DFT results

According to r2SCAN+rVV10, zinc-blende CdS [F-43m] has a cell volume (Z = 4) of 200.2 Å³. According to DFT (r2SCAN), Lu$_2$O$_3$ [C2/m, #12] has a cell volume (20 atoms) of 300.8 Å³.